Simulation summary

[r2SCAN meta-GGA] CaGaInPt (space group #12): electronic density of states N(E_F) with SO coupling = 0.39 per eV per atom
[r2SCAN meta-GGA] GeLa₆Sn₂ (space group #38): electronic density of states N(E_F) with SO coupling = 0.69 per eV per atom
[r2SCAN meta-GGA] AuRhScZn (space group #119): electronic density of states N(E_F) with SO coupling = 0.32 per eV per atom
[r2SCAN meta-GGA] Ni₈Sn (space group #139): electronic density of states N(E_F) with SO coupling = 1.02 per eV per atom